Computed values

Co5PbGe (space group P4/mmm) by HSEsol (remark: doubtful) -> volume of the conventional unit cell (7 atoms) 99.36 Å³
BiSbTe2I2 (space group Pm) by PET-OMat-S+D3(BJ) (machine-learned potential) -> cell volume V 218.0 Å³, number of formula units Z 1
tetragonal YFe2P2 (space group I4/mmm) by PBEsol -> unit cell volume 134.2 Å³, number of atoms in the cell 10
rhombohedral In4Se3 (tetraindium triselenide) (space group R-3m) by r²SCAN -> unit-cell volume (hexagonal axes, Z = 3) 551.7 Å³
orthorhombic LaAsS (space group Pnma) by r2SCAN+D3(BJ)-ATM -> volume of the unit cell 284.9 Å³, number of formula units Z 4
orthorhombic Ce4AuPdCu2 (space group Pmmm) by MACE-MPA-0 (machine-learned potential) -> cell volume 172.3 Å³, number of formula units Z 1, volume per atom 21.54 Å³
orthorhombic ScW4B (space group Cmcm) by r²SCAN -> cell volume (Z = 12) 1103 Å³, volume per atom 15.32 Å³
orthorhombic Nb3Ti4Ge4 (space group Immm) by r²SCAN -> unit-cell volume (22 atoms) 370.4 Å³
trigonal BaH2CdO2Cl2 (space group P3m1) by mBEEF -> unit cell volume 149.2 Å³, number of formula units Z 1, volume per atom 18.65 Å³
CuAu-type NaBi by PBE -> unit cell volume (2 atoms) 58.11 Å³
ThRu2Sn2 (space group I4/mmm) by r²SCAN -> volume of the conventional unit cell (Z = 2) 215.9 Å³
AgAl6 (space group P-1) by r²SCAN -> volume of the conventional unit cell (Z = 1) 113.8 Å³, volume per atom 16.25 Å³